Compound, Space group, System, Theory, Work function [eV]
Nb5Ge3, I4/mcm, (211) surface, r2SCAN, 4.26
HfScP2(11-20) surface, "R-3m, No. 166", slab thickness = 12.9 Å, vdW-DF2, 3.87
B2 YMg, Pm-3m, "(111) surface, ending in half a plane of Mg over Y", r2SCAN, 3.03
ordered Ba0.5Ca0.5Sn(021) surface, "Cmcm, No. 63", -, r2SCAN, 2.51